[r2SCAN+U] Sr₂PbNiO₅ (Cmc2₁, no. 36): E_form = -2.01 eV atom⁻¹
[r2SCAN+rVV10] HgMgTe (Hg content 11.4%) (F-43m, no. 216), random substitutional alloy: E_form = -0.93 eV atom⁻¹